Computed values

According to PBEsol+DMFT, Pb<sub>4</sub>Hf<sub>3</sub>RuO<sub>12</sub> (lead hafnium ruthenium oxide) [P4/mmm] has an electronic heat capacity coefficient γ of 31.76 mJ/(mol K²). At the r2SCAN level, TiRhGa3 [Pm-3m] shows an energy above hull of 68 meV/atom, a cohesive energy of 4.27 eV/atom, a states at Fermi level of 0.56 per eV per atom, an unenhanced Sommerfeld coefficient of 6.60 mJ/(mol K²) and a density of 7.88 g/cm³. According to r2SCAN, the Sr-Ca-Zn compound SrCaZn [P4/mmm] has an energy above hull of 31 meV/atom, a cohesive energy of 1.92 eV/atom, a states at Fermi level of 0.76 per eV per atom, an unenhanced Sommerfeld coefficient of 5.37 mJ/(mol K²) and a density of 3.17 g/cm³. According to r2SCAN+rVV10, LiLaEuSe3 [C2/m] has an energy above hull of 57 meV/atom, a cohesive energy of 4.80 eV/atom, a states at Fermi level of 0.25 per eV per atom, an unenhanced Sommerfeld coefficient of 3.60 mJ/(mol K²) and a density of 5.59 g/cm³. At the PET-MAD, harmonic, on a structure that the potential relaxed and DFT didn't level, Sr<sub>2</sub>AlS<sub>3</sub> (strontium aluminum sulfide) [P2<sub>1</sub>] shows a ratio of the lowest phonon gap's upper edge to its lower (1 if there is no gap) by a learned potential of 1.04, a zero-point energy by a learned potential of 36.1 meV per atom and a vibrational entropy at 298 K by a learned potential of 187.8 J/(mol K). At the first-order quasi-harmonic phonons in HSE06 (with r2SCAN's k-mesh correction) level, LuAlO3 [Pnma] shows a mean linear thermal expansion at 300 K by HSE06 of 7.2 10⁻⁶/K, a mean linear thermal expansion from 300 to 1000 K by HSE06 of 8.9 10⁻⁶/K, a mean Grüneisen parameter at 300 K by HSE06 of 1.53, a thermal pressure coefficient at 300 K by HSE06 of 4.61 MPa/K, a Reuss bulk modulus at 300 K by HSE06 of 209.8 GPa and a heat capacity at constant pressure at 300 K by HSE06 of 91.5 J/(mol K). At the r2SCAN level, Y3Pd12Sb [P4/mmm] shows an energy above hull of 10 meV/atom, a cohesive energy of 4.77 eV/atom, a states at Fermi level of 0.27 per eV per atom, an unenhanced Sommerfeld coefficient of 10.2 mJ/(mol K²), a density of 10.21 g/cm³ and a formation energy with spin-orbit coupling of -0.753 eV/atom. At the r2SCAN level, SrPd [Pnma] shows an energy above hull of 8 meV/atom, a cohesive energy of 3.54 eV/atom, a states at Fermi level of 0.17 per eV per atom, an unenhanced Sommerfeld coefficient of 0.78 mJ/(mol K²) and a density of 5.93 g/cm³. At the PBEsol+DMFT level, FeB-type manganese monoboride (MnB) [Pnma] (uniaxially strained by +0.75% along [010]) shows an electronic heat capacity coefficient γ of 22.00 mJ/(mol K²). In the lab, unstrained MnB (Pnma) shows a Sommerfeld coefficient of 5.48 mJ/(mol K²). According to PBEsol+DMFT, Hf<sub>4</sub>Fe<sub>4</sub>Cu<sub>2</sub>Rh<sub>2</sub>AlIn<sub>3</sub> [Fmm2] ((001)-plane biaxial strain: -0.5%) has an electronic heat capacity coefficient γ of 41.42 mJ/(mol K²). According to r2SCAN, harmonic, V<sub>2</sub>BC [Cmcm] has a ratio of the lowest phonon gap's upper edge to its lower (1 if there is no gap) by r2SCAN of 1.27, a zero-point energy by r2SCAN of 83.4 meV per atom and a vibrational entropy at 298 K by r2SCAN of 54.8 J/(mol K). At the r2SCAN level, the La-Ir-Al compound La<sub>3</sub>Ir<sub>5</sub>Al<sub>6</sub> [Pmmn] shows an energy above hull of 65 meV/atom, a cohesive energy of 5.80 eV/atom, a states at Fermi level of 0.49 per eV per atom, an unenhanced Sommerfeld coefficient of 16.2 mJ/(mol K²), a density of 9.71 g/cm³ and a formation energy with spin-orbit coupling of -0.862 eV/atom.